We ran r2SCAN+U on Y2MnO4(AsO4) (space group I-4m2) and found that its specific heat at constant volume at 298 K is 0.509 kJ/(kg K).
When AlLiO10Si4 petalite is calculated with r2SCAN, the specific heat at constant volume at 298 K is 0.795 kJ/(kg K).
When tetragonal Ca4S5Sn (space group I4, No. 79) is calculated with r2SCAN, the specific heat at constant volume at 298 K is 0.530 kJ/(kg K).
We ran r2SCAN+U on Cr(BF4)2 (space group C2/c) and found that its specific heat at constant volume at 298 K is 0.834 kJ/(kg K).
We ran r2SCAN on monoclinic AgPS3 (space group C2/m, No. 12) and found that its specific heat at constant volume at 298 K is 0.459 kJ/(kg K).
We ran r2SCAN on tetragonal Al2AsP (space group P-4m2, No. 115) and found that its specific heat at constant volume at 298 K is 0.530 kJ/(kg K).
When monoclinic NiO8P2V (space group P21/m, No. 11) is calculated with r2SCAN+U, the specific heat at constant volume at 298 K is 0.644 kJ/(kg K).
When GeSiON2 (space group P21) is calculated with r2SCAN, the specific heat at constant volume at 298 K is 0.520 kJ/(kg K).
When monoclinic AgBaScTe3 (space group P21/m, No. 11) is calculated with r2SCAN+rVV10, the specific heat at constant volume at 298 K is 0.217 kJ/(kg K).
We ran r2SCAN on rhombohedral As2BaMg2O8 (space group R-3, No. 148) and found that its specific heat at constant volume at 298 K is 0.508 kJ/(kg K).
We ran r2SCAN+U on Ca2MgFe(CO3)4 (space group P-1) and found that its specific heat at constant volume at 298 K is 0.777 kJ/(kg K).
When Th2PON (space group P3m1) is calculated with r2SCAN, the specific heat at constant volume at 298 K is 0.205 kJ/(kg K).